We ran r2SCAN on interstitial Cu in NbVO5 (space group Pnma) and found that its ΔV on adding one Cu atom is 0.2 Å³ and its ΔM_tot of the cell on adding one Cu atom is 0.00 μB.
We ran r2SCAN on Cu_i in lithium zinc niobium sulfide Li3Zn4NbS8 (space group P-4) (remark: with one Li atom pushed out of its site) and found that its ΔV on adding one Cu atom is -1.6 Å³.